Compound	Symmetry	Method	Result
Pd₁₂Sn₃Sb	#123	r2SCAN	electrons per atom (filled shells, Pd 4d) 9.4; band centre from the Fermi level (filled shells, Pd 4d) -3.11 eV; electrons per atom (filled shells, Sn 5s) 1.4; band centre from the Fermi level (filled shells, Sn 5s) -7.90 eV; electrons per atom (filled shells, Sn 5p) 2.4; band centre from the Fermi level (filled shells, Sn 5p) -4.56 eV
Pd₇Cu₃	#12	r2SCAN	electrons per atom (filled shells, Pd 4d) 9.3; band centre from the Fermi level (filled shells, Pd 4d) -2.64 eV; electrons per atom (filled shells, Cu 3d) 9.8; band centre from the Fermi level (filled shells, Cu 3d) -2.06 eV
Ti₂CoGa₃	#194	r2SCAN	electrons per atom (filled shells, Ga 4p) 2.5; band centre from the Fermi level (filled shells, Ga 4p) -3.85 eV
Ni₅Pt₆As	#71	r2SCAN	electrons per atom (filled shells, Ni 3d) 8.7; band centre from the Fermi level (filled shells, Ni 3d) -1.98 eV; electrons per atom (filled shells, Pt 5d) 9.0; band centre from the Fermi level (filled shells, Pt 5d) -3.76 eV; electrons per atom (filled shells, As 4s) 1.7; band centre from the Fermi level (filled shells, As 4s) -11.97 eV
YMg₅In₆	#71	r2SCAN	electrons per atom (filled shells, Y 4d) 2.4; band centre from the Fermi level (filled shells, Y 4d) -1.98 eV; electrons per atom (filled shells, In 5s) 1.4; band centre from the Fermi level (filled shells, In 5s) -5.51 eV; electrons per atom (filled shells, In 5p) 2.7; band centre from the Fermi level (filled shells, In 5p) -2.80 eV
Ag₂CdZn₃Ga₂S₈	#1	r2SCAN	electrons per atom (filled shells, Ga 4s) 0.9; band centre from the valence band top (filled shells, Ga 4s) -8.18 eV; electrons per atom (filled shells, Ga 4p) 1.7; electrons per atom (filled shells, S 3p) 5.0; band centre from the valence band top (filled shells, S 3p) -2.77 eV
VIr	Cmmm	r2SCAN	electrons per atom (filled shells, V 3d) 3.9; band centre from the Fermi level (filled shells, V 3d) -2.46 eV; electrons per atom (filled shells, Ir 5d) 7.9; band centre from the Fermi level (filled shells, Ir 5d) -3.82 eV
LaCu₉Al₂	#141	r2SCAN	electrons per atom (filled shells, Al 3p) 2.8; band centre from the Fermi level (filled shells, Al 3p) -3.58 eV
K₄Pa₃UN₈	#166	r2SCAN	electrons per atom (filled shells, K 3p) 6.0; band centre from the valence band top (filled shells, K 3p) -15.05 eV; electrons per atom (filled shells, Pa 6d) 1.9; band centre from the valence band top (filled shells, Pa 6d) -3.30 eV; electrons per atom (filled shells, Pa 5f) 1.5; band centre from the valence band top (filled shells, Pa 5f) -2.12 eV
Pd₈AgGe₂	#71	r2SCAN	electrons per atom (filled shells, Pd 4d) 9.4; band centre from the Fermi level (filled shells, Pd 4d) -2.70 eV; electrons per atom (filled shells, Ag 4d) 9.8; band centre from the Fermi level (filled shells, Ag 4d) -4.34 eV; electrons per atom (filled shells, Ge 4s) 1.4; band centre from the Fermi level (filled shells, Ge 4s) -9.35 eV
Pd₃Cu₂Au₃	#47	r2SCAN	electrons per atom (filled shells, Pd 4d) 9.5; band centre from the Fermi level (filled shells, Pd 4d) -2.30 eV; electrons per atom (filled shells, Cu 3d) 9.8; band centre from the Fermi level (filled shells, Cu 3d) -2.09 eV; electrons per atom (filled shells, Au 5d) 9.7; band centre from the Fermi level (filled shells, Au 5d) -4.28 eV
BaN₂	#15	r2SCAN	electrons per atom (filled shells, Ba 5p) 5.9; band centre from the Fermi level (filled shells, Ba 5p) -13.71 eV; electrons per atom (filled shells, N 2p) 3.6; band centre from the Fermi level (filled shells, N 2p) -5.69 eV